Ga2AlAs2Bi in I-4m2 by PBE+D3 -> conventional cell volume 314.7 Å³, number of atoms in the cell 12, volume per atom 26.23 Å³
LuNaO2 in R3m by HSE06 hybrid DFT -> conventional cell volume (hexagonal axes, 12 atoms) 164.3 Å³
AlGaNiO4 in Imma by r2SCAN+U+rVV10 -> conventional cell volume (Z = 8) 541.5 Å³
Hf3As4 in C2/m by DFT (PBEsol) -> conventional cell volume (14 atoms) 298.3 Å³
green phase CuDy2BaO5 by RPBE -> conventional cell volume (Z = 4) 522.0 Å³
La2ThBi3 in I4/mmm by r2SCAN+rVV10 -> conventional cell volume 423.2 Å³, number of formula units Z 2
Zr6CN in P-31c by DFT-LDA -> conventional cell volume 283.2 Å³, number of formula units Z 2, volume per atom 17.70 Å³
CoLi4N2 in Pmm2 by r2SCAN meta-GGA -> conventional cell volume 83.30 Å³, number of atoms in the cell 7